We ran DFT-LDA on Mg3LuSc2N3O3 (C2/m, #12) and found that its unit-cell volume (24 atoms) is 254.7 Å³.

We ran DFT (r2SCAN) on CsVWO6 (Imma, #74) and found that its unit-cell volume is 513.7 Å³ and its number of atoms in the cell is 36.